Simulation summary

With HSE06 with spin–orbit coupling, we obtain for sylvanite (AgAuTe₄) an undoped Seebeck coefficient α at 300 K (scattering rate ∝ DOS) of -97 μV K⁻¹, an undoped Seebeck coefficient α at 600 K (scattering rate ∝ DOS) of -66 μV K⁻¹ and an undoped Seebeck coefficient α at 900 K (scattering rate ∝ DOS) of -50 μV K⁻¹. Calculations on GeNb₃S₆ (space group P6₃/mcm) with r²SCAN with spin–orbit coupling (remark: The undoped crystal's own electrons and holes change the coefficient by 10 μV/K or more up to 10²¹ per cm³ at 300 K, up to 10²¹ at 600 K and up to 10²¹ at 900 K, and the second set's often at heavier doping and lower temperature too. Those values hang on the overlap, and on giving electrons and holes the same relaxation time. r2SCAN can close a real gap. HSE06 gives these bands no gap) yield an undoped Seebeck coefficient α at 300 K (scattering rate ∝ DOS) of -1 μV K⁻¹, an undoped Seebeck coefficient α at 600 K (scattering rate ∝ DOS) of -5 μV K⁻¹ and an undoped Seebeck coefficient α at 900 K (scattering rate ∝ DOS) of -12 μV K⁻¹. With r²SCAN with spin–orbit coupling, we obtain for AgMg2InTe4 (space group I-42m) an undoped Seebeck coefficient α at 900 K (scattering rate ∝ DOS) of -790 μV K⁻¹. Calculations on Sc₂Rh₅GeB₂ (space group P4/mbm) with r²SCAN with spin–orbit coupling (remark: The undoped crystal's own electrons and holes change the coefficient by 10 μV/K or more up to 10²¹ per cm³ at 300 K, up to 10²¹ at 600 K and up to 10²¹ at 900 K, and the second set's often at heavier doping and lower temperature too. Those values, of which some even have their sign reversed, hang on the overlap, and on giving electrons and holes the same relaxation time. r2SCAN can close a real gap. HSE06 gives these bands no gap) yield an undoped Seebeck coefficient α at 300 K (scattering rate ∝ DOS) of -1 μV K⁻¹, an undoped Seebeck coefficient α at 600 K (scattering rate ∝ DOS) of -8 μV K⁻¹ and an undoped Seebeck coefficient α at 900 K (scattering rate ∝ DOS) of -15 μV K⁻¹.